[r2SCAN, quasi-harmonic to first order] L11 NiCu: r2SCAN-calculated average linear thermal expansivity at room temperature = 12.7 ×10⁻⁶ K⁻¹, average linear thermal expansion coefficient from 300 to 1000 K calculated with r2SCAN = 13.7 ×10⁻⁶ K⁻¹, Grüneisen γ (300 K, r²SCAN) = 1.98, isochoric temperature derivative of pressure at room temperature from r2SCAN = 7.12 MPa/K
[r2SCAN, quasi-harmonic to first order] rhombohedral Ca₃Rh₇B₂ (calcium rhodium boride) (space group R3̄m): r2SCAN-calculated average linear thermal expansivity at room temperature = 10.0 ×10⁻⁶ K⁻¹, average linear thermal expansion coefficient from 300 to 1000 K calculated with r2SCAN = 10.8 ×10⁻⁶ K⁻¹, Grüneisen γ (300 K, r²SCAN) = 1.72, isochoric temperature derivative of pressure at room temperature from r2SCAN = 4.24 MPa/K